Simulation summary

According to r2SCAN+rVV10, amorphous (SiO₂)₀.₆₉₅(Al₂O₃)₀.₁₉₈(SrO)₀.₁₀₈ (remark: a learned potential made the glass; this method failed its lab check; its conductivities tend to be low) has an Allen–Feldman thermal conductivity κAF at T = 100 K of 0.440 W/mK, an Allen–Feldman thermal conductivity κAF at T = 150 K of 0.626 W/mK, an Allen–Feldman thermal conductivity κAF at T = 200 K of 0.757 W/mK, an Allen–Feldman thermal conductivity κAF at T = 250 K of 0.852 W/mK, an Allen–Feldman thermal conductivity κAF at T = 400 K of 1.02 W/mK and an Allen–Feldman thermal conductivity κAF at T = 500 K of 1.08 W/mK.